First-principles data

MoNi2Al (space group Fm-3m) by PET-OMat-S (machine-learned potential) => unit cell volume (16 atoms) 205.9 Å³
cubic Ni₃AgN (space group Pm3̄m) by r²SCAN => unit cell volume (Z = 1) 54.52 Å³, volume per atom 10.90 Å³